Computed values

Within r2SCAN, Au2InTi in P4/mmm is found to have a unit-cell volume (Z = 1) of 73.61 Å³ and a volume per atom of 18.40 Å³.
Within SevenNet-l3i5 (machine-learned potential), Al3InSb4 in P3m1 is found to have a volume of the unit cell (8 atoms) of 253.9 Å³.
Pt2S6V in C2/m was studied in PBE+D3(BJ), where its cell volume equals 313.1 Å³, its number of atoms in the cell equals 18 and its volume per atom equals 17.39 Å³.
La2NiPt in Amm2 was studied in r2SCAN, where its cell volume V equals 193.3 Å³, its number of formula units Z equals 2 and its volume per atom equals 24.16 Å³.
K6OZn3 in C2/m was studied in PBEsol, where its cell volume V equals 692.2 Å³ and its number of atoms in the cell equals 20.
Within r2SCAN, V4GaC2S in P-6m2 is found to have a volume of the unit cell of 92.00 Å³ and a number of formula units Z of 1.
Within vdW-DF-cx, Ba6Na4Rb2Sr3Te12 in P-3m1 is found to have a unit cell volume of 1052 Å³ and a number of formula units Z of 1.
Within r2SCAN, Ba2CuIn4Ga3 in P-4m2 is found to have a cell volume (Z = 1) of 255.9 Å³.
Within PBE, HfTaW4 in F-43m is found to have a cell volume of 431.2 Å³ and a number of formula units Z of 4.
Within PBEsol, Au2C3S2Se in P-1 is found to have a unit cell volume (16 atoms) of 284.7 Å³.
Within r²SCAN+rVV10, HoScO3 in Pnma is found to have a unit cell volume of 240.0 Å³ and a number of formula units Z of 4.
Ge2O8SiSn in Pmmn was studied in r2SCAN, where its cell volume V equals 231.2 Å³ and its number of atoms in the cell equals 24.
FeHf2PdSb2 in I-42d was studied in r²SCAN+rVV10, where its cell volume equals 468.4 Å³ and its number of atoms in the cell equals 24.
Within r2SCAN, NiPd2Pt2Ti in Pmc2_1 is found to have a cell volume of 171.5 Å³ and a number of formula units Z of 2.
Ti17Ir18Sn in P4/mmm was studied in PBEsol, where its volume of the unit cell equals 529.6 Å³, its number of formula units Z equals 1 and its volume per atom equals 14.71 Å³.
Within r2SCAN, CoInSn in Fddd is found to have a volume of the conventional unit cell of 877.9 Å³ and a number of formula units Z of 16.